Calculated properties

- cubic AlMgO6SrTa (space group F-43m, no. 216): DFT-PBE volume of the conventional unit cell (Z = 4) 465.8 Å³
- cubic zirconium chloride (ZrCl) (space group F-43m, no. 216): PBE+D3(BJ) volume of the conventional unit cell 187.2 Å³, number of atoms in the cell 8
- orthorhombic cesium rubidium platinum sulfide (CsRbPt3S4) (space group Cmmm, no. 65): MACE-MPA-0+D3(BJ) (machine-learned potential) volume of the conventional unit cell 871.0 Å³, number of atoms in the cell 36, volume per atom 24.19 Å³
- PbC2SiO8 (space group P3m1): DFT-PBEsol volume of the conventional unit cell 203.3 Å³, number of atoms in the cell 12